Calculated properties

Task: estimate the r²SCAN result for NiRh3In4 (#139).
Answer: plasma frequency ωp 4.98 eV, root-mean-square Fermi velocity 5.40 ×10⁵ m/s, ρλ 12.2 ×10⁻¹⁶ Ω m², min. plasma freq. 4.10 eV, plasma frequency along the direction where it is highest 5.36 eV and resistivity–mean free path product along the best axis 10.0 ×10⁻¹⁶ Ω m²

Task: estimate the r²SCAN result for the (010) surface of MAB phase Mn2AlB2 (Cmmm) (ending in Mn over B).
Answer: work function 3.6 eV

Task: estimate the r²SCAN result for BaZrGe2O7 (#5).
Answer: shortest Ge–O bond length 1.73 Å, shortest Zr–O bond length 2.05 Å and shortest Ba–O bond length 2.55 Å

Task: estimate the r²SCAN result for Rb2TiSi6O15 (#9).
Answer: maximum harvesting FOM (e31,f)²/(ε_0ε_r) 0.47 GPa

Q: What does r²SCAN give for Sr2PdZn2 (#12)?
A: The imaginary dielectric function ε2 (interband only) at 0.5 eV is 70, the imaginary dielectric function ε2 (interband only) at 0.75 eV is 45, the imaginary dielectric function ε2 (interband only) at 1 eV is 35, the imaginary dielectric function ε2 (interband only) at 1.25 eV is 25, the imaginary dielectric function ε2 (interband only) at 1.5 eV is 16 and the imaginary dielectric function ε2 (interband only) at 2 eV is 10.

Task: estimate the r2SCAN+rVV10 result for half-Heusler NbFeSb(100) with a CsCl-type PrCd(100) overlayer (remark: this method failed a lab check: work of separation).
Answer: interface separation energy 2.72 J/m²

Task: estimate the HSE06 result for Cd6S5Se (#157).
Answer: calculated energy band gap 2.1 eV

Q: What does r2SCAN+rVV10 give for AgSbSe (#164)?
A: The E_f is -0.1 eV per atom.

Task: estimate the r²SCAN result for GaTiTaO6 (#102).
Answer: calculated Kane parameter Ep for the transition across the lowest direct bandgap 0.00 eV

Q: What does dielectric-dependent hybrid r2SCAN give for ZnO (#186)?
A: The calculated Eg (with SOC) is 3.38 eV.
In the lab, ZnO (phase not stated) shows a band gap of 3.37 eV (direct, bulk, approximate).

Q: What does HSE06 give for CuMgAlS3 (#20)?
A: The total magnetic moment per atom is 0.0 μB per atom.

Task: estimate the LDA result for Al2PAsO8 (#65).
Answer: calculated energy band gap 1.9 eV

Task: estimate the r²SCAN result for CoRhPt2 (#123).
Answer: Co magnetic moment 2.25 μ_B, Rh magnetic moment 0.54 μ_B and Pt magnetic moment 0.27 μ_B

Q: What does r²SCAN give for MgZn2-type YbMg2?
A: The ρ × λ (worst axis) is 16.5 ×10⁻¹⁶ Ω m².

Q: What does r2SCAN with HSE06 band edges give for a sulfur-on-arsenic antisite (S_As) in sinnerite (Cu6As4S9) (site 1a at 0.87 0.29 0.37) (remark: further charges may be stable)?
A: The N_unpaired (q = 0) is 1 and the N_unpaired (q = -1) is 0.00.

Task: estimate the r²SCAN result for CuAlCr4S8 (#216).
Answer: mean on-site force constant Φii of Cu 71 N/m, mean on-site force constant Φii of Al 186 N/m, mean on-site force constant Φii of Cr 196 N/m and mean on-site force constant Φii of S 162 N/m

Task: estimate the GGA-PBEsol result for CuAgGeS2Te (#8) (+3% biaxial strain in the (010) plane, other dimensions held).
Answer: minimum optical phonon frequency ω_min at the Γ point (imaginary modes negative) 44.25 1/cm

Task: estimate the r2SCAN+SOC result for Rb2SnH6 (#225).
Answer: cell volume per atom 17 Å3/atom

Task: estimate the GGA-PBEsol result for RuCu2Ag (#216) (remark: without LO-TO splitting).
Answer: ω_max(Γ) 212 1/cm

Q: What does r²SCAN give for CsTlCO3 (#12)?
A: The electron DOS effective mass is 2.3 m_e, the conduction band effective density of states Nc at room temperature is 9e+19 cm^-3, the energy distance from the lowest conduction band to the next is 0.69 eV, the valence-band hole effective mass is 6.3 m_e, the hole DOS mass mdh is 15 m_e and the effective DOS Nv (T = 300 K) is 1.5e+21 cm^-3.

Q: What does r2SCAN+rVV10 give for Ta2Se/1L MoSSe (S side down)?
A: The unrelaxed work of adhesion is 0.370 J/m², the monolayer–substrate separation is 3.253 Å, the contact work function is 3.764 eV and the vacuum-level shift ΔE_vac upon sheet adsorption is 0.068 eV.

Task: estimate the rMS-RPBEl result for a neutral vacancy on the tungsten sublattice (V_W) (site 2 of 2) in WIr2Rh (#38) (32-atom cell).
Answer: DOS within ~0.4 eV of EF 0.575 states/eV per atom

Q: What does HISS give for MoCu5 (#189) (on the lattice of MoPd5)?
A: The DOS within ~0.2 eV of EF is 0.551 states/eV per atom.

Task: estimate the HSE06 result for Ba(NO3)Cl (#62).
Answer: calculated energy band gap 4.9 eV